We ran r²SCAN on CaLaPd8B2 (space group P6/mmm) and found that its volume is 16.2 Å³ per atom.